## ordered Hf0.5Ti0.5VO4 (C222)
PET-OMat-S (machine-learned potential) results
unit cell volume (24 atoms): 293.0 Å³
volume per atom: 12.21 Å³

## GaIn2ScO6 (R3)
GGA-PBEsol results
unit cell volume (hexagonal axes, 30 atoms): 349.6 Å³

## HfSiC2 (P63mc)
GGA-PBE results
unit cell volume: 106.8 Å³
number of formula units Z: 2

## Cd4Hg2S4TeSe (P1)
r²SCAN results
unit cell volume: 331.3 Å³
number of formula units Z: 1

## SbBr3 (antimony(III) bromide) (Pnma)
r2SCAN+D4 results
unit cell volume: 552.3 Å³
number of formula units Z: 4

## Al3As2Sb (I-4m2)
GGA-PBEsol results
unit cell volume (Z = 2): 299.4 Å³
volume per atom: 24.95 Å³

## Co10MoTa (R-3)
EAM (force field) results
unit cell volume (hexagonal axes): 431.7 Å³
number of formula units Z: 3
volume per atom: 11.99 Å³

## NbSi2 (Cmcm)
r2SCAN+rVV10 results
unit cell volume: 179.2 Å³
number of formula units Z: 4
volume per atom: 14.93 Å³

## NiIn4 (I41/a)
PET-OMat-S (machine-learned potential) results
unit cell volume (Z = 4): 466.1 Å³

## LiO (P-6m2)
r²SCAN results
unit cell volume: 32.47 Å³
number of atoms in the cell: 4

## wurtzite MgO (P63mc)
GGA-PBEsol results
unit cell volume (4 atoms): 47.47 Å³
volume per atom: 11.87 Å³

## SiO2 (silicon(IV) oxide) (P21)
non-SCC DFTB (tight binding) results
unit cell volume (12 atoms): 166.9 Å³

## Al2PtPdLa2N2 (P21/m)
r²SCAN results
unit cell volume: 279.7 Å³
number of formula units Z: 2
volume per atom: 17.48 Å³

## La2PSe (P4/mmm)
GGA-PBEsol results
unit cell volume (Z = 1): 107.6 Å³

## Mg7PbAg16Ge8Se32 (P1)
HSEsol results
unit cell volume: 1623 Å³
number of atoms in the cell: 64
volume per atom: 25.36 Å³

## YNbO4 (yttrium orthoniobate) (F-43m)
HSE06 results
unit cell volume: 762.4 Å³
number of atoms in the cell: 24

## Cu2Ge2PBi3 (C2)
PET-MAD-S 1.6 (machine-learned potential) results
unit cell volume: 416.8 Å³
number of atoms in the cell: 16

## SnSrCs2Te4 (I-42m)
HSE12s results
unit cell volume (Z = 2): 698.2 Å³

## CuPdLaCa (F-43m)
r2SCAN-L results
unit cell volume: 374.2 Å³
number of atoms in the cell: 16

## TaAgRb2S4 (Fddd)
r²SCAN results
unit cell volume (Z = 8): 1937 Å³
volume per atom: 30.26 Å³

## PuBr3Cl (Imma)
r2SCAN+rVV10 results
unit cell volume: 662.0 Å³
number of atoms in the cell: 20

## orthorhombic iridium monosilicide
LDA results
unit cell volume (Z = 4): 110.3 Å³

## Co3Hf (Cmcm)
r²SCAN results
unit cell volume: 207.4 Å³
number of formula units Z: 4

## CSi3 (R3m)
GGA-PBE results
unit cell volume (hexagonal axes): 177.8 Å³
number of atoms in the cell: 12
volume per atom: 14.82 Å³

## SnTeS4 (P1)
HSE06+D3 results
unit cell volume (24 atoms): 598.4 Å³

## MoSi7C8 (R3m)
GGA-PBEsol results
unit cell volume (hexagonal axes): 509.6 Å³
number of formula units Z: 3
volume per atom: 10.62 Å³

## Mg2BN2I (C2/c)
PBEsol+SOC results
unit cell volume (Z = 4): 390.3 Å³

## Ni2AgCuIn2 (Amm2)
GGA-PBE results
unit cell volume (Z = 2): 218.1 Å³

## Hf8Ir4As3P (Cm)
r²SCAN results
unit cell volume (32 atoms): 591.7 Å³
volume per atom: 18.49 Å³

## RbSbF6 (rubidium hexafluoroantimonate) (R-3)
r2SCAN+rVV10 results
unit cell volume (hexagonal axes, Z = 3): 367.9 Å³

## Ni5Cu2O8 (Immm)
r²SCAN results
unit cell volume (Z = 2): 285.0 Å³

## ZnMg3Ca2 (P63/mmc)
GGA-PBEsol results
unit cell volume: 300.8 Å³
number of formula units Z: 2